First-principles data

Q: What does r2SCAN meta-GGA give for BiPd3 (Pmma)?
A: The hull distance is 0.0 meV per atom, the E_coh per atom is 3.89 eV/atom, the DOS at the Fermi level is 0.43 per eV per atom, the bare Sommerfeld coefficient is 4.08 mJ/(mol K²), the crystallographic density Dx is 12.69 g/cc and the spin-orbit-corrected formation energy per atom is -0.180 eV/atom.

Q: What does r2SCAN meta-GGA give for ZrPd7Al2 (I4/mmm)?
A: The hull distance is 89 meV per atom, the E_coh per atom is 4.90 eV/atom, the DOS at the Fermi level is 0.35 per eV per atom, the bare Sommerfeld coefficient is 8.2 mJ/(mol K²) and the crystallographic density Dx is 9.22 g/cc.

Q: What does r2SCAN meta-GGA give for PdPtSr4 (I4_1/amd)?
A: The hull distance is 28 meV per atom, the E_coh per atom is 3.39 eV/atom, the DOS at the Fermi level is 0.14 per eV per atom, the bare Sommerfeld coefficient is 1.98 mJ/(mol K²), the crystallographic density Dx is 5.34 g/cc and the spin-orbit-corrected formation energy per atom is -0.547 eV/atom.

Q: What does r2SCAN meta-GGA give for Li5O5Th (C2/m)?
A: The hull distance is 192 meV per atom, the E_coh per atom is 4.86 eV/atom, the DOS at the Fermi level is 0.25 per eV per atom, the bare Sommerfeld coefficient is 6.4 mJ/(mol K²), the crystallographic density Dx is 4.33 g/cc and the spin-orbit-corrected formation energy per atom is -2.329 eV/atom.

Task: estimate the r2SCAN meta-GGA result for Co2NiPt (P4/mmm).
Answer: hull distance 16 meV per atom, E_coh per atom 5.05 eV/atom, DOS at the Fermi level 0.67 per eV per atom, bare Sommerfeld coefficient 6.28 mJ/(mol K²), crystallographic density Dx 12.81 g/cc and spin-orbit-corrected formation energy per atom -0.098 eV/atom

Q: What does r2SCAN meta-GGA give for Al9La3Pd2 (Immm)?
A: The hull distance is 45 meV per atom, the E_coh per atom is 4.37 eV/atom, the DOS at the Fermi level is 0.33 per eV per atom, the bare Sommerfeld coefficient is 11.1 mJ/(mol K²) and the crystallographic density Dx is 5.07 g/cc.

Q: What does r2SCAN+rVV10 give for GaLa6Sb2 (P-62m)?
A: The hull distance is 1 meV per atom, the E_coh per atom is 4.67 eV/atom, the DOS at the Fermi level is 0.52 per eV per atom, the bare Sommerfeld coefficient is 11.07 mJ/(mol K²), the crystallographic density Dx is 6.44 g/cc and the spin-orbit-corrected formation energy per atom is -0.896 eV/atom.

Q: What does r2SCAN meta-GGA give for MnNbTaW (P4mm)?
A: The hull distance is 91 meV per atom, the E_coh per atom is 6.40 eV/atom, the DOS at the Fermi level is 0.60 per eV per atom, the bare Sommerfeld coefficient is 5.64 mJ/(mol K²), the crystallographic density Dx is 13.64 g/cc and the spin-orbit-corrected formation energy per atom is -0.004 eV/atom.

Q: What does r2SCAN meta-GGA give for CNiSc (P4_2/mmc)?
A: The hull distance is 37 meV per atom, the E_coh per atom is 5.90 eV/atom, the DOS at the Fermi level is 0.40 per eV per atom, the bare Sommerfeld coefficient is 2.85 mJ/(mol K²) and the crystallographic density Dx is 4.93 g/cc.

Task: estimate the r2SCAN meta-GGA result for BaGe12Pt4 (Im-3).
Answer: hull distance 11 meV per atom, E_coh per atom 4.56 eV/atom, DOS at the Fermi level 0.51 per eV per atom, bare Sommerfeld coefficient 20.4 mJ/(mol K²), crystallographic density Dx 8.97 g/cc and spin-orbit-corrected formation energy per atom -0.362 eV/atom
Measurements on BaGe12Pt4 (Im-3) find a Sommerfeld coefficient of 42 mJ/(mol K²) (filled skutterudite, specific heat).

Task: estimate the r2SCAN meta-GGA result for AlCo5 (Cmmm).
Answer: hull distance 73 meV per atom, E_coh per atom 4.64 eV/atom, DOS at the Fermi level 0.60 per eV per atom, bare Sommerfeld coefficient 8.46 mJ/(mol K²) and crystallographic density Dx 7.92 g/cc

Task: estimate the r2SCAN meta-GGA result for As3CuGe2 (Cc).
Answer: hull distance 0.0 meV per atom, E_coh per atom 3.44 eV/atom, DOS at the Fermi level 0.03 per eV per atom, bare Sommerfeld coefficient 0.42 mJ/(mol K²) and crystallographic density Dx 5.46 g/cc

Task: estimate the r2SCAN meta-GGA result for Ba2Ga2Ge2P (C2/m).
Answer: hull distance 98 meV per atom, E_coh per atom 3.62 eV/atom, DOS at the Fermi level 0.21 per eV per atom, bare Sommerfeld coefficient 3.43 mJ/(mol K²) and crystallographic density Dx 5.48 g/cc

Task: estimate the r2SCAN meta-GGA result for Bi2MnZr4 (I4/mcm).
Answer: hull distance 0.0 meV per atom, E_coh per atom 4.77 eV/atom, DOS at the Fermi level 0.41 per eV per atom, bare Sommerfeld coefficient 6.86 mJ/(mol K²), crystallographic density Dx 8.32 g/cc and spin-orbit-corrected formation energy per atom -0.385 eV/atom

Task: estimate the r2SCAN meta-GGA result for Fe2NiV (P4/mmm).
Answer: hull distance 55 meV per atom, E_coh per atom 4.76 eV/atom, DOS at the Fermi level 0.51 per eV per atom, bare Sommerfeld coefficient 4.80 mJ/(mol K²) and crystallographic density Dx 7.91 g/cc

Task: estimate the r2SCAN meta-GGA result for C3Sc4Sn3Ta2 (C2/c).
Answer: hull distance 14 meV per atom, E_coh per atom 6.14 eV/atom, DOS at the Fermi level 0.35 per eV per atom, bare Sommerfeld coefficient 10.0 mJ/(mol K²), crystallographic density Dx 7.59 g/cc and spin-orbit-corrected formation energy per atom -0.747 eV/atom

Task: estimate the r2SCAN meta-GGA result for FeGa2NiPt4 (P4/mmm).
Answer: hull distance 66 meV per atom, E_coh per atom 5.16 eV/atom, DOS at the Fermi level 0.67 per eV per atom, bare Sommerfeld coefficient 12.56 mJ/(mol K²), crystallographic density Dx 15.2 g/cc and spin-orbit-corrected formation energy per atom -0.415 eV/atom

Task: estimate the r2SCAN meta-GGA result for Mg4Pd2Ga3 (C2/m).
Answer: hull distance 21 meV per atom, E_coh per atom 3.06 eV/atom, DOS at the Fermi level 0.26 per eV per atom, bare Sommerfeld coefficient 5.58 mJ/(mol K²) and crystallographic density Dx 5.38 g/cc

Q: What does r2SCAN meta-GGA give for Ga2Hf3Nb (Cmmm)?
A: The hull distance is 79 meV per atom, the E_coh per atom is 5.59 eV/atom, the DOS at the Fermi level is 0.69 per eV per atom, the bare Sommerfeld coefficient is 9.78 mJ/(mol K²), the crystallographic density Dx is 11.35 g/cc and the spin-orbit-corrected formation energy per atom is -0.396 eV/atom.

Task: estimate the r2SCAN meta-GGA result for Hf2Pt2Sn (P4/mbm).
Answer: hull distance 159 meV per atom, E_coh per atom 6.45 eV/atom, DOS at the Fermi level 0.37 per eV per atom, bare Sommerfeld coefficient 4.35 mJ/(mol K²), crystallographic density Dx 14.98 g/cc and spin-orbit-corrected formation energy per atom -0.969 eV/atom

Q: What does r2SCAN meta-GGA give for Au6CuSn (C2/m)?
A: The hull distance is 65 meV per atom, the E_coh per atom is 3.45 eV/atom, the DOS at the Fermi level is 0.26 per eV per atom, the bare Sommerfeld coefficient is 4.80 mJ/(mol K²), the crystallographic density Dx is 16.08 g/cc and the spin-orbit-corrected formation energy per atom is 0.017 eV/atom.

Q: What does r2SCAN meta-GGA give for Sc5TiCu6 (Immm)?
A: The hull distance is 25 meV per atom, the E_coh per atom is 4.24 eV/atom, the DOS at the Fermi level is 0.66 per eV per atom, the bare Sommerfeld coefficient is 18.6 mJ/(mol K²) and the crystallographic density Dx is 5.49 g/cc.

Task: estimate the r2SCAN meta-GGA result for GeRh2V (Cmcm).
Answer: hull distance 31 meV per atom, E_coh per atom 5.36 eV/atom, DOS at the Fermi level 0.62 per eV per atom, bare Sommerfeld coefficient 5.88 mJ/(mol K²) and crystallographic density Dx 9.75 g/cc

Task: estimate the r2SCAN meta-GGA result for CrPPd (P-62m).
Answer: hull distance 0.0 meV per atom, E_coh per atom 4.16 eV/atom, DOS at the Fermi level 0.19 per eV per atom, bare Sommerfeld coefficient 1.35 mJ/(mol K²) and crystallographic density Dx 7.39 g/cc

Task: estimate the r2SCAN meta-GGA result for ScRhSn (P63/mmc).
Answer: hull distance 38 meV per atom, E_coh per atom 5.11 eV/atom, DOS at the Fermi level 0.42 per eV per atom, bare Sommerfeld coefficient 2.97 mJ/(mol K²), crystallographic density Dx 7.99 g/cc and spin-orbit-corrected formation energy per atom -0.862 eV/atom

Task: estimate the r2SCAN meta-GGA result for As4Ca2MgNi3 (P-4m2).
Answer: hull distance 81 meV per atom, E_coh per atom 3.88 eV/atom, DOS at the Fermi level 0.35 per eV per atom, bare Sommerfeld coefficient 8.3 mJ/(mol K²) and crystallographic density Dx 5.54 g/cc

Task: estimate the r2SCAN meta-GGA result for Fe12Ge3Ni (Pm-3m).
Answer: hull distance 71 meV per atom, E_coh per atom 4.53 eV/atom, DOS at the Fermi level 0.65 per eV per atom, bare Sommerfeld coefficient 24.3 mJ/(mol K²) and crystallographic density Dx 8.20 g/cc

Q: What does r2SCAN meta-GGA give for Cu3ZnZr4 (P4/mmm)?
A: The hull distance is 53 meV per atom, the E_coh per atom is 4.64 eV/atom, the DOS at the Fermi level is 0.55 per eV per atom, the bare Sommerfeld coefficient is 10.40 mJ/(mol K²) and the crystallographic density Dx is 7.29 g/cc.

Q: What does r2SCAN meta-GGA give for CuFeLa3 (C2/m)?
A: The hull distance is 113 meV per atom, the E_coh per atom is 4.03 eV/atom, the DOS at the Fermi level is 0.91 per eV per atom, the bare Sommerfeld coefficient is 10.75 mJ/(mol K²) and the crystallographic density Dx is 6.38 g/cc.

Task: estimate the r2SCAN+rVV10 result for Te2Y6Zn (Pnma).
Answer: hull distance 0.0 meV per atom, E_coh per atom 4.45 eV/atom, DOS at the Fermi level 0.57 per eV per atom, bare Sommerfeld coefficient 12.06 mJ/(mol K²), crystallographic density Dx 5.54 g/cc and spin-orbit-corrected formation energy per atom -0.809 eV/atom

Q: What does r2SCAN meta-GGA give for Ca3HRh2 (C2/c)?
A: The hull distance is 1 meV per atom, the E_coh per atom is 3.70 eV/atom, the DOS at the Fermi level is 0.22 per eV per atom, the bare Sommerfeld coefficient is 3.06 mJ/(mol K²) and the crystallographic density Dx is 4.55 g/cc.

Q: What does r2SCAN meta-GGA give for CoNb4Se8 (P6_3/mmc)?
A: The hull distance is 0.0 meV per atom, the E_coh per atom is 4.85 eV/atom, the DOS at the Fermi level is 0.31 per eV per atom, the bare Sommerfeld coefficient is 9.4 mJ/(mol K²) and the crystallographic density Dx is 6.63 g/cc.